Simulation summary

| Compound | Symmetry | Theory | Result |
|---|---|---|---|
| Ag4Ge2S2Te3Se | P1, No. 1 | r2SCAN | cell volume V 324.5 Å³; number of atoms in the cell 12 |
| In2Ga2SiTe4 | C2, No. 5 | r2SCAN+rVV10 | unit cell volume (Z = 2) 560.7 Å³ |